DFT results

CrYTeO6 in P-31c by Boltzmann equation in r2SCAN -> mean fractional phonon linewidth ⟨Γ/ω⟩ at T = 300 K from r²SCAN 0.8 %